According to r2SCAN with the coupling to phonons, La2ZnBi4 in P-4m2 has an electronic heat capacity coefficient γ_el (r2SCAN functional) of 6.48 mJ/(mol K²).
At the r2SCAN meta-GGA level, BaEuH2Br2 in P4mm shows a nearest-neighbour bond length d(Eu–H) of 2.54 angstrom, a nearest-neighbour bond length d(Ba–H) of 2.64 angstrom, a nearest-neighbour bond length d(H–Br) of 3.22 angstrom and a nearest-neighbour bond length d(Eu–Br) of 3.26 angstrom.
According to HSE06 hybrid DFT, Ca3In2Si3O12 garnet has a calculated lowest direct bandgap of 5.66 eV and a calculated E_g^SOC of 5.65 eV.
According to r2SCAN meta-GGA, VNi3Pt4 in I4/mmm has a d ln μ/d ln V of the magnetic moment μ of 5.02 and a bulk modulus −V(∂P/∂V) of 226 GPa.
According to r2SCAN+rVV10, AuSbTe in C2/c (at 300 K) has a median v_g of heat-carrying phonons along the κ_max direction of 1.1 km s⁻¹ and a median relaxation time of heat-carrying phonons along the highest-κ direction of 25 ps.
At the r2SCAN meta-GGA level, Fe3Rh2Al(102) in P4/mmm shows a surface energy σ of 2.45 J/m².
According to HSE06 hybrid DFT, V2W10O33 in P-1 (remark: the magnetic order is undecided) has a net spin moment of 0.00 μB/atom.
According to r2SCAN meta-GGA, BiCdS2Cl in Pnma has an α_e of 1.71, a binding energy of the electron polaron of 48 meV, a dimensionless Fröhlich hole–phonon coupling constant of 4.24, a hole polaron binding energy of 125 meV and an average LO phonon energy of 28 meV.
At the PET-OMat-S (machine-learned potential) level, the (010) surface of Na3Sr2CaSb2Bi in Amm2 (7.0 Å film) shows a surface energy σ of 0.54 J/m².
According to r2SCAN meta-GGA, Cu3ScS3 in R-3 (at 300 K) has a cutoff frequency for 50% of the phonon heat transport in 100 nm grains of 47 cm-1 and a cutoff frequency for 90% of the phonon heat transport in 100 nm grains of 97 cm-1.
According to r2SCAN meta-GGA, Sc5Mg2Fe2 in Cmce has a formation energy from the elements of 0.03 eV atom⁻¹.
According to r2SCAN meta-GGA, a F–C defect pair (F_{S}–C_{S}) in molybdenite (moly disulfide) in P63/mmc (remark: at or just beyond a band edge in HSE06) has an ε(0/1+) − E_v of -0.14 eV.
At the HSEsol level, Al2MoW4 in R-3m shows a calculated electronic band gap of 0.00 eV.
According to r2SCAN meta-GGA, Hf4AlP in I422 has an optical reflectivity R at 450 nm of 47 %, an optical reflectivity R at 550 nm of 49 %, an optical reflectivity R at 633 nm of 49 % and an optical reflectivity R at 650 nm of 49 %.
At the r2SCAN meta-GGA level, Ga2STe2 in Imm2 shows a V/N of 29.2 Å^3/atom.
According to r2SCAN meta-GGA, Nb3Mo2C in P21/m has a density ρ of 8.73 g/cm^3, an energy above the lowest-energy combination of other phases of 94 meV per atom, a crystal binding energy relative to isolated atoms of 6.62 eV atom⁻¹ and a Fermi-level density of states of 0.47 per eV per atom.